## Ag3 Al2 Y1 in #63
r²SCAN results
unscreened Drude plasma frequency ħω_p: 4.20 eV
unscreened plasma energy (minimum over polarisation directions): 3.95 eV
lowest plasmon frequency: 11.49 eV
−ε′/ε″ (633 nm): 0.23
solar-weighted absorptance of an optically thick sample: 38 %
luminous transmittance of a 10 nm thick film: 26 %

## Ag5 Mg12 Sr2 in #166
r²SCAN results
unscreened Drude plasma frequency ħω_p: 4.15 eV
unscreened plasma energy (minimum over polarisation directions): 3.96 eV
lowest plasmon frequency: 9.16 eV
−ε′/ε″ (633 nm): 1.1
solar-weighted absorptance of an optically thick sample: 22 %
luminous transmittance of a 10 nm thick film: 32 %

## Ga2 Hf1 in #65
r²SCAN results
unscreened Drude plasma frequency ħω_p: 4.43 eV
unscreened plasma energy (minimum over polarisation directions): 3.69 eV
lowest plasmon frequency: 15.66 eV
solar-weighted absorptance of an optically thick sample: 42 %
luminous transmittance of a 10 nm thick film: 17 %
hyperbolic bandwidth: 0.00 eV

## C2 Pa2 Rh1 in #139
r²SCAN results
unscreened Drude plasma frequency ħω_p: 3.80 eV
unscreened plasma energy (minimum over polarisation directions): 1.85 eV
lowest plasmon frequency: 16.28 eV
solar-weighted absorptance of an optically thick sample: 49 %
luminous transmittance of a 10 nm thick film: 19 %
hyperbolic bandwidth: 0.26 eV

## Au3 Co1 Y4 in #123
r²SCAN results
unscreened Drude plasma frequency ħω_p: 4.72 eV
unscreened plasma energy (minimum over polarisation directions): 4.06 eV
lowest plasmon frequency: 12.30 eV
−ε′/ε″ (633 nm): 0.25
solar-weighted absorptance of an optically thick sample: 42 %
luminous transmittance of a 10 nm thick film: 47 %

## Au1 Cu2 Pt1 in #65
r²SCAN results
unscreened Drude plasma frequency ħω_p: 6.41 eV
unscreened plasma energy (minimum over polarisation directions): 6.28 eV
−ε′/ε″ (633 nm): 0.49
solar-weighted absorptance of an optically thick sample: 33 %
luminous transmittance of a 10 nm thick film: 24 %
hyperbolic bandwidth: 0.00 eV

## Bi2 Mg1 in #12
r²SCAN+rVV10 results
unscreened Drude plasma frequency ħω_p: 6.53 eV
unscreened plasma energy (minimum over polarisation directions): 4.65 eV
lowest plasmon frequency: 12.85 eV
−ε′/ε″ (633 nm): 0.50
solar-weighted absorptance of an optically thick sample: 31 %
luminous transmittance of a 10 nm thick film: 25 %

## Al3 Ir1 La1 in #107
r²SCAN results
unscreened Drude plasma frequency ħω_p: 4.65 eV
unscreened plasma energy (minimum over polarisation directions): 3.66 eV
lowest plasmon frequency: 14.64 eV
−ε′/ε″ (633 nm): 0.31
solar-weighted absorptance of an optically thick sample: 38 %
luminous transmittance of a 10 nm thick film: 30 %